Ca3La2Ru2 (C2/m) | r2SCAN | Drude plasma frequency: 2.54 eV | Fermi-surface rms average of v_F: 3.36 ×10⁵ m/s | product of resistivity and mean free path: 27.9 ×10⁻¹⁶ Ω m² | smallest intraband plasma frequency: 1.96 eV | maximum plasma energy ħω_p: 2.90 eV | figure of merit ρλ along the optimal transport axis: 20.7 ×10⁻¹⁶ Ω m²
Mn3Cr2Si3O12 (Ia-3d) | r2SCAN+U | magnetization: 1.20 T
Ba3YInS6 (R-3c), absolute temperature 600 K | r2SCAN+rVV10 | median mean free path Λ of thermal energy carriers: 16 nm | median speed of heat-carrying phonons: 2.4 km s⁻¹ | median τ_ph (heat carriers): 5.5 ps
orthorhombic TiSi(001) on a monoclinic Ga2O3(100) substrate | r2SCAN+rVV10 | d_min (film–substrate): 1.87 angstrom | interface dipole: -0.06 eV
MgTiCuIn, slab cut parallel to the (110) plane, thickness ≈ 11 Å, Ga substituted for the outermost In | PBEsol | average nearest-neighbor distance: 2.650 angstrom | out-of-plane distance between the outermost atoms: 8.916 angstrom | shortest interatomic distance between a substituted site and the remainder of the film: 2.810 angstrom
α-RuP4 (P21/c), (010) surface, 7.0 Å film | r2SCAN+rVV10 | CBM depth below vacuum: 5.11 eV
AgSb2S4 (C2/c) | r2SCAN | ρ × λ (worst axis): 103 ×10⁻¹⁶ Ω m²
Bi(SO3)F (P21/m) | r2SCAN shifted to the HSE06 gap | direct absorption edge (α = 1 μm⁻¹): 4.81 eV | theoretical E_onset − E_g: 0.18 eV | direct absorption edge (α = 10 μm⁻¹): 5.45 eV | linear absorption coefficient (direct transitions, 589 nm): 0.00 per μm | maximum theoretical PV efficiency for a 0.5-micrometer-thick absorber (direct absorption only): 0.0 %
VO(AsO4) (Cc) | r2SCAN | shear modulus of elasticity: 37.0 GPa | modulus of elasticity in tension: 89.9 GPa | Poisson's ratio σ: 0.21 | crystallographic density D_x: 3.91 g/cm³ | bulk modulus −V(∂P/∂V): 40.6 GPa | universal anisotropy: 2.1
Nb3VZn2C2 (P3m1) | r2SCAN | crystallographic density D_x: 7.236 g/cm³ | average nearest-neighbor distance: 2.292 angstrom | unit cell dimension a: 3.088 angstrom | c-axis lattice parameter: 13.46 angstrom | average of the 12 shortest interatomic distances from the Zn site: 2.956 angstrom
Cs2SiH6 (Fm-3m), neutral native H interstitial, relative to the pure elements, supercell of 36 atoms | PBEsol | formation energy: 1.16 eV
Ca5Sb2As2 (Cmce), (100) surface, ending in As over 2 Ca, from the bulk band edges | r2SCAN+rVV10 | E_vac − E_VBM: 4.51 eV
V2CuGa (Pmmm) | r2SCAN | formation energy: -0.18 eV/atom
Mg2SnO4 (C2/m), -0.75% uniaxial strain along [100] | LDA (remark: doubtful) | direction-averaged hole mass m_h (harmonic mean): 2.761 m_0
ordered BaTe0.75S0.25 (Pmmm) | r2SCAN+rVV10 | electron DOS effective mass: 0.76 m_0 | electron effective density of states (Nc) at 300 K: 1.7e+19 cm^-3 | energy offset of the second conduction band from the first: 0.02 eV | m_h: 0.73 m_0 | hole DOS mass m_dh: 0.89 m_0 | effective density of states at the valence band edge at 300 K: 2.1e+19 cm^-3
Ta3WCo2 (Fmm2) | r2SCAN | density of states within about 0.2 eV of the Fermi energy: 0.816 states/eV per atom